Compound	Symmetry	System	Method	Remark	Result
Zr<sub>3</sub>Mo<sub>3</sub>Ge<sub>2</sub>Si	#189	-	PBEsol+DMFT	-	max. long-lived d moment (PM state) 0.288 μ_B; largest instantaneous d-shell magnetic moment 1.778 μ_B; ratio of the quasiparticle effective mass to the band mass 1.162
CaSnSe<sub>3</sub>	#148	-	r2SCAN+rVV10	-	electric field gradient V<sub>zz</sub> at Se -23.4 ×10²¹ V/m²; EFG asymmetry parameter η at the Se site 0.66
Ag<sub>2</sub>GeS<sub>3</sub>(100)/HfGeO<sub>4</sub>(112) interface	-	-	r2SCAN+rVV10	-	ideal work of separation (W<sub>sep</sub>) 0.48 J/m2; minimum atom–atom distance between film and substrate 2.26 Å; interface dipole -0.60 eV
Zr<sub>2</sub>TaC<sub>3</sub>	#139	dilute O impurity	DFT (r2SCAN)	-	heat of solution of oxygen on the carbon sublattice -4.94 eV; ΔH<sub>sol</sub>(O on C site) at saturation 0.34 eV; ΔV per O-for-C substitution -0.9 Å3
CsCeS<sub>3</sub>	#12	-	r2SCAN+rVV10 shifted to the HSE06 gap	-	computed E<sub>onset</sub> − E<sub>g</sub> 0.12 eV; photon energy hν at the 10 per micron onset of direct absorption 1.50 eV; 589 nm absorption coefficient due to k-conserving transitions 13 per μm; limiting efficiency of a 0.5-micrometre-thick solar cell based on the direct absorption spectrum 29.9 %
Y<sub>6</sub>MoO<sub>12</sub>	#148	point defect C<sub>O</sub>, site 18f at 0.03 0.22 0.4	hybrid DFT (HSE06)	-	ZPL energy for hole capture by the +3 charge state 2.66 eV; reorganization energy for hole capture by the q = +3 defect 0.93 eV; average vibrational quantum for hole capture by a center of charge +3 74 meV; lower bound on the electron–phonon coupling strength (Huang–Rhys S) for hole capture at defect charge +3 12.6; classical activation barrier to radiationless hole capture at a centre of charge +3 0.80 eV; PL peak position for radiative hole capture by the +3 charge state 1.72 eV
K<sub>2</sub>BiCu<sub>3</sub>F<sub>12</sub>	#12	-	r2SCAN+U	-	largest sphere-integrated spin magnetisation 1.21 μ_B
FrRbH2Cl4	I422	-	r2SCAN+rVV10 shifted to the HSE06 gap	-	ordinary index n<sub>o</sub> at 589 nm (E ⊥ c) 1.67; real part of the refractive index for E ∥ c at 589 nm 1.58
Au<sub>6</sub>GaAl<sub>2</sub>	#15	-	DFT (r2SCAN)	-	shortest Au–Al distance 2.62 Å; shortest Au–Ga distance 2.63 Å
CrGe<sub>2</sub>	#180	-	DFT (r2SCAN)	-	formation enthalpy 0.18 eV/atom
a-Zn<sub>0.67</sub>Ga<sub>0.17</sub>Hf<sub>0.16</sub>O<sub>1.25</sub>	-	-	r2SCAN with HSE06's shift	a learned potential made the glass	refractive index at 633 nm 1.988
Rb2BeI4	P21/m	-	r2SCAN+rVV10	-	electric field gradient V<sub>zz</sub> at Be 0.08 ×10²¹ V/m²; EFG asymmetry parameter η at the Be site 0.53; Be NQCC (absolute value) 0.102 MHz; frequency of the uppermost Be NQR line 0.053 MHz